DFT results

We ran r2SCAN + spin-orbit coupling on Zn3SeS2 in Cc and found that its valence-band split-off energy is 0.18 eV, its valence-band spin splitting is 0.00 meV and its SOC-induced conduction-band spin splitting is 0.00 meV.

We ran r2SCAN+U+rVV10 shifted to the HSE06 gap on MnAl2I2Cl6 in C2/m and found that its n (E ∥ b, λ = 589 nm) is 1.71, its index of refraction for a-polarized light (589 nm) is 1.77 and its n(589 nm, E ⊥ ab) is 1.85.

We ran r2SCAN on neutral v_Ti in monoclinic Y5TiN6 in C2/m, #12 (Ti-rich) and found that its defect formation energy without geometry optimisation is 9.19 eV and its Δμ_tot is 0.0 μB.

We ran PBEsol+DMFT on tetragonal NbTi3 in I4/mmm, #139 and found that its long-time d-shell moment in the paramagnet (maximum over sites) is 0.264 μB, its largest instantaneous d-shell magnetic moment is 1.780 μB and its mass enhancement factor is 1.238.

We ran r2SCAN on the (100) surface of TiW in Amm2 (ending in Ti3W over TiW3 and, on the other side, ending in TiW3 over Ti3W) and found that its average surface energy of the two slab faces is 2.64 J/m2 and its directionally averaged mean tensile surface stress f is 2.5 N/m.

When hexagonal Na3Ba3SbAs2 in P-62m, #189 is calculated with r2SCAN+rVV10, the mean Na Bader volume is 10.7 Å³, the mean Ba Bader volume is 30.9 Å³, the mean Sb Bader volume is 61.5 Å³ and the mean As Bader volume is 47.6 Å³.

We ran r2SCAN+rVV10 on rhombohedral LaYBi2 in R-3m, #166 and found that its stiffness coefficient c11 is 98.3 GPa, its stiffness coefficient c12 is 29.1 GPa, its stiffness coefficient c13 is 42.1 GPa, its stiffness coefficient c33 is 85.2 GPa, its stiffness coefficient c44 is 47.4 GPa and its stiffness coefficient c14 is 18.6 GPa.

When trigonal Ac2O3 in P-3m1, #164 ((0001) in-plane biaxial strain of -3%) is calculated with r2SCAN, the hole eff. mass (directional harmonic avg.) is 1.129 m_0, the strain energy is 24.01 meV atom⁻¹ and the half-trace of the in-plane stress tensor (compression negative) is -7.117 GPa.

We ran r2SCAN on Sn13O10F6 in C2/c and found that its mean Bader charge on tin atoms is 1.40 e, its mean Bader charge on oxygen atoms is -1.33 e and its mean Bader charge on fluorine atoms is -0.82 e.

When rhombohedral RhCu5 in R32, #155 is calculated with PET-OMAD-S (machine-learned potential), the E_f is 0.03 eV atom⁻¹.

When monoclinic Ba2Pd6InGe in C2/m, #12 is calculated with r2SCAN, the interband part of Im ε(ω) at a photon energy of 0.5 eV is 39, the interband part of Im ε(ω) at a photon energy of 0.75 eV is 33, the interband part of Im ε(ω) at a photon energy of 1 eV is 20, the interband part of Im ε(ω) at a photon energy of 1.25 eV is 18, the interband part of Im ε(ω) at a photon energy of 1.5 eV is 16 and the interband part of Im ε(ω) at a photon energy of 2 eV is 19.

When Zr2Pd9Sb in P4/mmm is calculated with r2SCAN, the stiffness coefficient c11 is 257 GPa, the stiffness coefficient c12 is 137 GPa, the stiffness coefficient c13 is 135 GPa, the stiffness coefficient c33 is 246 GPa, the stiffness coefficient c44 is 79.5 GPa and the stiffness coefficient c66 is 91.1 GPa.

When orthorhombic Ca3Ir3Zn in Cmcm, #63 is calculated with r2SCAN, the intraband plasma frequency is 2.95 eV, the RMS Fermi velocity is 3.96 ×10⁵ m/s, the resistivity–mean free path product (ρλ) is 24.1 ×10⁻¹⁶ Ω m², the lowest free-carrier plasma energy is 2.87 eV, the maximum plasma frequency is 3.09 eV and the product of resistivity and electron mean free path along the most favourable axis is 19.3 ×10⁻¹⁶ Ω m².

We ran r2SCAN on CaPdPtGe2 in P4/nmm and found that its intraband plasma frequency is 4.94 eV, its RMS Fermi velocity is 6.39 ×10⁵ m/s, its resistivity–mean free path product (ρλ) is 13.2 ×10⁻¹⁶ Ω m², its lowest free-carrier plasma energy is 3.04 eV, its maximum plasma frequency is 5.66 eV and its product of resistivity and electron mean free path along the most favourable axis is 9.93 ×10⁻¹⁶ Ω m².

When tetragonal Ba3AlO5 in I4/mcm, #140 is calculated with r2SCAN, the mass density is 5.65 g cm⁻³, the energy above the lowest-energy combination of other phases is 53 meV atom⁻¹, the cohesive energy is 5.49 eV atom⁻¹ and the DOS at the Fermi level is 0.51 per eV per atom.

We ran r2SCAN on Li2La3In4 in C2/m and found that its ρ × λ (worst axis) is 133 ×10⁻¹⁶ Ω m².

When tetragonal LiLaCoAl2 in P4/mmm, #123 is calculated with SevenNet-l3i5 (machine-learned potential), the minimum optical phonon frequency ω_min at the Γ point (imaginary modes negative) is -93.40 cm^-1.

We ran HSE06 + spin-orbit coupling on holes in rhombohedral CsPbF3 and found that its thermopower S with 1e+18 carriers/cm³ at 900 K is 586 μV/K, its thermopower S with 1e+19 carriers/cm³ at 900 K is 388 μV/K, its thermopower S with 1e+20 carriers/cm³ at 900 K is 201 μV/K and its thermopower S with 1e+21 carriers/cm³ at 900 K is 79 μV/K.

We ran r2SCAN+rVV10 on orthorhombic SrBi2Se4 in Cmcm, #63 and found that its energy above the convex hull is 34 meV atom⁻¹, its cohesive energy is 3.52 eV atom⁻¹, its mass density is 6.66 g cm⁻³ and its formation energy with SOC is -0.883 eV atom⁻¹.

When orthorhombic Cd(BrO3)2·2H2O in P2_12_12_1, #19 is calculated with r2SCAN+rVV10, the mean Bader charge on cadmium atoms is 1.45 e, the mean Bader charge on hydrogen atoms is 0.63 e, the mean Bader charge on bromine atoms is 2.14 e and the mean Bader charge on oxygen atoms is -1.03 e.

When MnPd2Zn in I4/mmm is calculated with r2SCAN, the real part of the dielectric constant at a wavelength of 633 nm is -4.3 and the dielectric loss factor ε″ at 633 nm wavelength is 28.

When v_Cu in rhombohedral CuGePS in R3m, #160 (in the growth environment that most promotes this defect) is calculated with r2SCAN with HSE06 band edges, the E_form at the VBM (q = 0) is 0.81 eV and the E_form at the VBM (q = -1) is 0.86 eV.

When Y4GeS3 in I4/mmm is calculated with r2SCAN, the mean Y Bader volume is 15.5 Å³, the mean Ge Bader volume is 32.9 Å³ and the mean S Bader volume is 27.8 Å³.

We ran r2SCAN on chalcopyrite ZnSnP2 (remark: signs depend on the cell's orientation) and found that its ionic contribution to the electro-optic coefficient r63 is 0.46 pm/V and its ionic contribution to the electro-optic coefficient r41 is 0.53 pm/V.